Simulation summary

Rb₂Cu₂Cl₃Br₃ (Cm) was studied in CHGNet 0.3.0 (machine-learned potential), where its conventional cell volume equals 560.6 Å³ and its number of formula units Z equals 2. Al₃Ga₂PAs₄ (Imm2) was studied in HSE12, where its volume of the conventional unit cell (20 atoms) equals 446.1 Å³ and its volume per atom equals 22.30 Å³. Within r²SCAN, Ba₃YRu₂O₉ (P3̄m1) is found to have a conventional cell volume (15 atoms) of 210.0 Å³. Within r²SCAN+rVV10, Sr₃CaSe₄ (Cmmm) is found to have a unit cell volume of 468.0 Å³ and a number of formula units Z of 2. ZrIr₂Pd (P4/mmm) was studied in PET-OMAD-S (machine-learned potential), where its unit cell volume equals 61.18 Å³, its number of atoms in the cell equals 4 and its volume per atom equals 15.30 Å³. Within r²SCAN, Ti₃RuGa₂Ge₃ (P1) is found to have a unit cell volume of 1172 Å³ and a number of atoms in the cell of 72. InN (P6̄m2) was studied in GGA-PBE, where its unit cell volume equals 26.96 Å³ and its number of atoms in the cell equals 2. Within r²SCAN, YInN₂ (R3̄m) is found to have a unit cell volume (hexagonal axes, 12 atoms) of 163.0 Å³. La₂Co₄AsP₃ (Amm2) was studied in MACE-MPA-0 (machine-learned potential), where its unit cell volume equals 326.2 Å³ and its number of formula units Z equals 2. Ga4AlP4As (Cm) was studied in LDA, where its cell volume (20 atoms) equals 404.8 Å³ and its volume per atom equals 20.24 Å³. MgZrNi2 (Fm-3m) was studied in HSE06, where its unit-cell volume (Z = 4) equals 239.3 Å³. Within LDA, URu₂Si₂ (I4/mmm) is found to have a cell volume of 156.0 Å³ and a number of atoms in the cell of 10. Ag2InSiTe4 (Fmm2) was studied in r²SCAN+rVV10, where its cell volume (Z = 4) equals 1008 Å³. PtZnAg2 (P4mm) was studied in MS0, where its volume of the conventional unit cell equals 61.44 Å³ and its number of atoms in the cell equals 4. W₃Ge₅As (C2) was studied in HISS, where its unit-cell volume equals 268.2 Å³ and its number of atoms in the cell equals 18. CsCl-type CoSi (Pm3̄m) was studied in PET-OMat-S (machine-learned potential), where its conventional cell volume (2 atoms) equals 21.60 Å³ and its volume per atom equals 10.80 Å³.